First-principles data

Crystal & Space group & Method & Constant-volume heat capacity at 50 K [J/(mol K)] & Constant-volume heat capacity at 100 K [J/(mol K)] & Constant-volume heat capacity at 200 K [J/(mol K)] & Constant-volume heat capacity at 298 K [J/(mol K)] & Constant-volume heat capacity at 600 K [J/(mol K)] & Constant-volume heat capacity at 1000 K [J/(mol K)] \\
\hline
NaGeTaO5 & C2/c & r2SCAN meta-GGA & 28.8 & 69.6 & 122.4 & 150.4 & 183.2 & 192.8 \\
BiMnWO6 & Cc & r2SCAN+U & 36.9 & 79.2 & 140.4 & 173.7 & 208.8 & 218.7 \\
Ge2TeSe & Pm & r2SCAN+rVV10 & 48.0 & 79.6 & 94.0 & 97.2 & 99.2 & 99.6 \\
BaCaFeF7 & P2/c & r2SCAN+U & 49 & 114 & 187 & 216 & 240 & 246 \\
RbSm3F10 & Fm-3m & r2SCAN meta-GGA & 71 & 168 & 272 & 308 & 337 & 346 \\
Na2CaP2O7 & P-1 & r2SCAN meta-GGA & 40 & 98 & 168 & 208 & 263 & 284 \\
NaZnHP2O7 & P-1 & r2SCAN meta-GGA & 32 & 83 & 148 & 186 & 248 & 276 \\
BaFe2As2 & I4/mmm & r2SCAN meta-GGA & 43.5 & 83.5 & 111.0 & 118.0 & 123.0 & 124.0 \\
BaZnSi3O8 & P-1 & r2SCAN meta-GGA & 46 & 98 & 170 & 216 & 282 & 307 \\
SrSnTe2 & R-3m & r2SCAN+rVV10 & 61.6 & 87.2 & 96.4 & 98.0 & 99.2 & 99.6 \\
YRhGa & Pnma & r2SCAN meta-GGA & 27.3 & 54.9 & 68.7 & 72.0 & 74.1 & 74.7 \\
GeAsP & C2 & r2SCAN+rVV10 & 17.7 & 38.4 & 60.0 & 67.2 & 72.9 & 74.1 \\
α-FeC2O4·2H2O & - & r2SCAN+U+rVV10 & 27 & 73 & 130 & 169 & 233 & 270 \\
Ba3MgPt2O9 & P-3m1 & r2SCAN meta-GGA & 68 & 164 & 267 & 312 & 356 & 368 \\
Mg2TiSiN4 & Pmn21 & r2SCAN meta-GGA & 7.2 & 33.6 & 91.2 & 130.4 & 176.8 & 190.4 \\
YWN3 & R3c & r2SCAN meta-GGA & 16.5 & 41.5 & 74.5 & 93.0 & 114.0 & 120.5 \\